Calculated properties

With HSE06 hybrid DFT, we obtain for O vacancy in GaGeO3 (P-31m) a (2+/+) level relative to the valence band maximum of 1.58 eV, a (2+/+) level's depth below the conduction band minimum of 2.35 eV, a (+/0) level relative to the valence band maximum of 1.71 eV and a (+/0) level's depth below the conduction band minimum of 2.22 eV.
Calculations on the (10-10) rhombohedral ZnPt7Y6 surface (No. 148) with r2SCAN meta-GGA yield a specific surface energy of 1.16 J m-2.
With DFT (PBEsol), we obtain for HfTeH2 (I4mm) a frequency of the lowest Γ-point optical mode (negative values denote imaginary frequencies) of 142.0 1/cm, a mean clamped-ion dielectric constant of 10.99, a long-wavelength index of refraction (isotropic average) of 3.315 and a signed birefringence (nε − nω) of 0.102.
With r²SCAN+D4, we obtain for monoclinic In2Se7 (No. 14) a net magnetic moment μ of 0.00 μB/atom.
With SOGGA, we obtain for A-site-ordered perovskite Cu3Fe4LuO12 a density of electronic states g(E) within roughly 0.4 eV on either side of the Fermi level of 0.584 states/eV per atom, a spin polarisation of the electronic states near the Fermi level of -26.35 % and a maximum spin magnetic moment on a single atom of 2.482 μB.
Calculations on rhombohedral ZrLa2SrO6 (No. 146) with r2SCAN meta-GGA (remark: signs depend on the cell's orientation) yield a r13^ion of -2.80 pm/V, a r11^ion of -1.83 pm/V, a r51^ion of -0.89 pm/V, a r22^ion of -0.68 pm/V, a r33^ion of -0.33 pm/V and a r41^ion of -0.01 pm/V.
Calculations on I4/mmm In(101) on Fdd2 Y3Ge5(001) with r²SCAN+rVV10 yield a work of separation of 1.35 J m-2, a minimum interfacial distance of 2.73 angstrom and a Φ(In) − Φ(Y3Ge5) of -0.48 eV.
Calculations on 3R-ZrCl2 (No. 160) with derived from AMSET without the carriers' screening of phonons (r²SCAN's bands fitted to HSE06's, with spin-orbit coupling), and from the phonons' Boltzmann equation (r²SCAN+rVV10) yield a p-type zT_max at 900 K with κ_lat extrapolated from 300 K of 0.494.
With r2SCAN meta-GGA, we obtain for α-quartz SiO2 (300 K) a median mean free path Λ of thermal energy carriers of 8.3 nm, a median group velocity vg of the heat carriers of 3.5 km s⁻¹ and a median heat-carrier lifetime of 2.5 ps.
With r²SCAN with HSE06 band edges, we obtain for the F_O defect in rhombohedral TmRbO2 (No. 166) (in the growth limit that most favours this defect) (remark: further charges may be stable) a defect formation energy at the valence band maximum (q = +1) of -2.41 eV and a defect formation energy at the valence band maximum (q = 0) of 2.71 eV.
With r²SCAN+rVV10, we obtain for the Bi2O3(010)/Ba2ZrO4(110) interface a work of separation of 0.781 J m-2, a minimum interfacial distance of 2.09 angstrom and a dipole-induced potential shift at the interface of -0.905 eV.
Calculations on triclinic Mn3Li2F8 (No. 2) with r²SCAN+U yield an E_above_hull of 22 meV per atom and a crystallographic density Dx of 3.62 g/cm^3.
Calculations on Ti3FeRh2 (Cmmm) with r2SCAN meta-GGA yield an Im ε_inter at ħω = 0.5 eV of 62, an Im ε_inter at ħω = 0.75 eV of 41, an Im ε_inter at ħω = 1 eV of 29, an Im ε_inter at ħω = 1.25 eV of 24, an Im ε_inter at ħω = 1.5 eV of 25 and an Im ε_inter at ħω = 2 eV of 23.
With r2SCAN meta-GGA, we obtain for VPd3 (Pm-3m) a first moment of the normalized vanadium partial phonon density of states of 170 1/cm and a first moment of the normalized palladium partial phonon density of states of 142 1/cm.
Calculations on the MgPd/BP(001) contact with r2SCAN meta-GGA yield an areal energy density of the interface of 0.90 J m-2.
Calculations on rhombohedral RhSc3O6 (No. 148) with r2SCAN meta-GGA yield an average volume per atom of 11.6 Å^3/atom.